First-principles data

Q: What does r²SCAN+rVV10 give for melt-quenched amorphous C<sub>53</sub>Si<sub>25</sub>H<sub>22</sub> (mass density 2.412 g cm⁻³) (remark: a learned potential made the glass)?
A: The Young's modulus is 204.737 GPa, the mean bond length is 1.797 Å, the formation energy per atom (E<sub>form</sub>) is 0.242 eV atom⁻¹ and the p is 0.661 GPa.